r2SCAN meta-GGA predicts that cubic Cs$_{6}$I$_{2}$O (Fm$\bar{3}$m) has a volume of the unit cell of 2046 Å³, a number of atoms in the cell of 36 and a volume per atom of 56.83 Å³.

r2SCAN meta-GGA predicts that trigonal Cd$_{8}$S$_{3}$Se$_{4}$Te (P3m1) has a unit cell volume of 452.6 Å³ and a number of formula units Z of 1.

r2SCAN meta-GGA predicts that orthorhombic Au$_{3}$Eu (Cmcm) has a unit-cell volume of 352.0 Å³ and a number of formula units Z of 4.

r2SCAN meta-GGA gives rhombohedral AgAl$_{4}$ (R$\bar{3}$m) a unit cell volume (hexagonal axes, 15 atoms) of 242.8 Å³ and a volume per atom of 16.19 Å³.

r2SCAN meta-GGA gives Ti2Ta4C3P3 (C2/c) a unit cell volume of 630.7 Å³, a number of formula units Z of 4 and a volume per atom of 13.14 Å³.

r2SCAN meta-GGA predicts that orthorhombic Cs$_{2}$Rb$_{2}$SeTe (Aem2) has a volume of the conventional unit cell (48 atoms) of 2459 Å³ and a volume per atom of 51.23 Å³.

DFT-LDA predicts that K3YF6 (P21/c) has a volume of the conventional unit cell (Z = 2) of 340.4 Å³ and a volume per atom of 17.02 Å³.

DFT-LDA predicts that trigonal AsIn$_{2}$P (P3m1) has a volume of the conventional unit cell of 313.6 Å³, a number of formula units Z of 3 and a volume per atom of 26.13 Å³.